Computed values

With r²SCANh, we obtain for Cs<sub>2</sub>Na<sub>2</sub>Hf<sub>4</sub>Ge<sub>3</sub>O<sub>16</sub> [#35] a unit cell volume (54 atoms) of 1108 Å³ and a volume per atom of 20.52 Å³.
Calculations on ScZn3GaS6 [R3m] with MACE-MPA-0 (machine-learned potential) yield a unit cell volume (hexagonal axes, 33 atoms) of 688.8 Å³.
With r2SCAN, we obtain for Mg<sub>2</sub>PtGe<sub>2</sub> [#12] a unit cell volume (20 atoms) of 363.8 Å³ and a volume per atom of 18.19 Å³.
Calculations on Ag<sub>2</sub>KInF<sub>6</sub> [#225] with PBEsol yield a volume of the conventional unit cell of 702.7 Å³, a number of atoms in the cell of 40 and a volume per atom of 17.57 Å³.
With PBEsol, we obtain for CdPb<sub>3</sub>S<sub>3</sub>Se [#160] a conventional cell volume (hexagonal axes) of 593.0 Å³ and a number of atoms in the cell of 24.
With HSE06, we obtain for SrSe (strontium selenide) [#194] a volume of the conventional unit cell of 123.8 Å³ and a number of formula units Z of 2.
Calculations on CdZn<sub>2</sub>SeTe<sub>2</sub> [#44] with PET-OMAD-S+D3(BJ) (machine-learned potential) yield a volume of the conventional unit cell of 323.4 Å³, a number of atoms in the cell of 12 and a volume per atom of 26.95 Å³.
With MACE-MPA-0 (machine-learned potential), we obtain for CsLiCdO2 [C2/m] a cell volume (Z = 4) of 362.5 Å³.
Calculations on Cs<sub>2</sub>Hg<sub>6</sub>S<sub>7</sub> [#102] with r²SCAN+rVV10 yield a conventional cell volume (30 atoms) of 818.7 Å³.
With r²SCAN+rVV10, we obtain for Re2O4Cl5 [P1] a volume of the conventional unit cell of 238.1 Å³ and a number of formula units Z of 1.
Calculations on high-temperature cubic Ni<sub>3</sub>Sn with r2SCAN yield a cell volume of 201.6 Å³ and a number of formula units Z of 4.
With r²SCAN+rVV10, we obtain for Al2HfSe5 [P21/m] a conventional cell volume of 1694 Å³, a number of atoms in the cell of 64 and a volume per atom of 26.47 Å³.
With r2SCAN, we obtain for TiN (titanium nitride) a unit-cell volume (8 atoms) of 75.82 Å³.
With PBE, we obtain for NdCoAuSi3 [P-6m2] (remark: not the ground state) a cell volume V (6 atoms) of 99.43 Å³.
Calculations on Y<sub>4</sub>TiCo<sub>5</sub> [#123] with r2SCAN yield a unit-cell volume (Z = 1) of 180.6 Å³.
With MS2, we obtain for orthorhombic zinc germanium nitride a unit-cell volume of 181.1 Å³ and a number of atoms in the cell of 16.
With SCAN, we obtain for TiNiCoAl [#216] (remark: doubtful: a missing or small moment may come from starting with too little spin, or none) a cell volume V of 193.9 Å³ and a number of formula units Z of 4.
With PBEsol, we obtain for In<sub>2</sub>AlGa<sub>2</sub>As<sub>4</sub>Sb [#8] a cell volume of 519.7 Å³, a number of formula units Z of 2 and a volume per atom of 25.99 Å³.
Calculations on Pb<sub>2</sub>ZrTiO<sub>6</sub> (PZT 50/50) [#123] with PBEsol yield a unit cell volume of 131.2 Å³ and a number of atoms in the cell of 10.
With SCAN+rVV10, we obtain for Ta<sub>2</sub>W<sub>3</sub>Al<sub>2</sub> [#166] a cell volume (hexagonal axes, Z = 3) of 334.0 Å³.
With PBEsol, we obtain for antiperovskite Sc3BIn [Pm-3m] a volume of the conventional unit cell of 99.78 Å³ and a number of formula units Z of 1.
With PET-MAD-S 1.6 (machine-learned potential), we obtain for HfPo [#194] a conventional cell volume of 101.0 Å³ and a number of formula units Z of 2.
Calculations on AuI (gold(I) iodide) [#138] with PBE yield a unit-cell volume of 315.8 Å³ and a number of formula units Z of 4.
With MACE-MPA-0 (machine-learned potential), we obtain for β-tungsten diphosphide a volume of the unit cell of 175.2 Å³ and a number of atoms in the cell of 12.
With rev-vdW-DF2, we obtain for Sn2Te [P63/mmc] a volume of the conventional unit cell of 193.4 Å³ and a number of formula units Z of 2.
With r2SCAN, we obtain for CaCu<sub>2</sub>Si [#194] a unit-cell volume of 141.9 Å³ and a number of formula units Z of 2.
Calculations on CdV<sub>2</sub>Se<sub>4</sub> [#227] with MACE-MPA-0 (machine-learned potential) yield a cell volume (56 atoms) of 1322 Å³.
With HSE06+D3, we obtain for C2H6N10O2 [P-1] a cell volume (Z = 1) of 180.9 Å³ and a volume per atom of 9.047 Å³.
Calculations on Ga<sub>4</sub>SbAs<sub>3</sub> [#186] with PET-OMat-S (machine-learned potential) yield a unit cell volume of 405.1 Å³, a number of atoms in the cell of 16 and a volume per atom of 25.32 Å³.
Calculations on La<sub>2</sub>CoO<sub>4</sub> [#139] with SevenNet-l3i5 (machine-learned potential) yield a unit cell volume of 194.5 Å³, a number of atoms in the cell of 14 and a volume per atom of 13.89 Å³.
With r²SCAN+U, we obtain for PbFe<sub>2</sub>O<sub>4</sub> [#148] a cell volume (hexagonal axes, 42 atoms) of 747.2 Å³.
Calculations on In<sub>4</sub>Al<sub>3</sub>P<sub>6</sub>As [#8] with r2SCAN yield a conventional cell volume (28 atoms) of 662.9 Å³ and a volume per atom of 23.67 Å³.